Task: estimate the DFT-r2SCAN result for ScCo3GeC [P6/mmm].
Answer: field gradient Vzz (Co) 1.51 ×10²¹ V/m², field gradient's asymmetry (Co) 0.46, quadrupole coupling size (Co) 15.3 MHz, highest NQR line (Co) 3.21 MHz, field gradient Vzz (Ge) -13.4 ×10²¹ V/m² and field gradient's asymmetry (Ge) 0.00

Q: What does DFT-r2SCAN give for Ti3Ge [Pm-3m]?
A: The field gradient Vzz (Ti) is -5.27 ×10²¹ V/m², the field gradient's asymmetry (Ti) is 0.00, the quadrupole coupling size (Ti) is 31.5 MHz, the highest NQR line (Ti) is 6.75 MHz and the field gradient Vzz (Ge) is 0.00 ×10²¹ V/m².

Q: What does DFT-r2SCAN give for ScCoB [Pnma]?
A: The field gradient Vzz (Sc) is -1.39 ×10²¹ V/m², the field gradient's asymmetry (Sc) is 0.14, the quadrupole coupling size (Sc) is 7.41 MHz, the highest NQR line (Sc) is 1.58 MHz, the field gradient Vzz (Co) is -2.64 ×10²¹ V/m² and the field gradient's asymmetry (Co) is 0.17.

Task: estimate the DFT-r2SCAN result for Zr2Ni2Al [P4/mbm].
Answer: field gradient Vzz (Zr) 4.29 ×10²¹ V/m², field gradient's asymmetry (Zr) 0.55, quadrupole coupling size (Zr) 18.2 MHz, highest NQR line (Zr) 5.20 MHz, field gradient Vzz (Ni) 7.02 ×10²¹ V/m² and field gradient's asymmetry (Ni) 0.10

Task: estimate the r2SCAN+rVV10 result for Tl4AgPu3S8 [R-3m].
Answer: field gradient Vzz (Ag) 1.43 ×10²¹ V/m² and field gradient's asymmetry (Ag) 0.00

Task: estimate the DFT-r2SCAN result for Na2CaCdF6 [P21/c].
Answer: field gradient Vzz (Na) -1.09 ×10²¹ V/m², field gradient's asymmetry (Na) 0.25, quadrupole coupling size (Na) 2.75 MHz, highest NQR line (Na) 1.39 MHz, field gradient Vzz (Ca) 1.53 ×10²¹ V/m² and field gradient's asymmetry (Ca) 0.17

Q: What does r2SCAN+U give for Ac2NiScO6 [C2/m]?
A: The field gradient Vzz (Ni) is -6.64 ×10²¹ V/m², the field gradient's asymmetry (Ni) is 0.01, the quadrupole coupling size (Ni) is 26.0 MHz, the highest NQR line (Ni) is 13.0 MHz, the field gradient Vzz (Sc) is -2.62 ×10²¹ V/m² and the field gradient's asymmetry (Sc) is 0.36.

Task: estimate the DFT-r2SCAN result for Nb2Co2InSb [I-42d].
Answer: field gradient Vzz (Nb) 2.09 ×10²¹ V/m², field gradient's asymmetry (Nb) 0.89, quadrupole coupling size (Nb) 16.1 MHz, highest NQR line (Nb) 2.51 MHz, field gradient Vzz (Co) 1.25 ×10²¹ V/m² and field gradient's asymmetry (Co) 0.74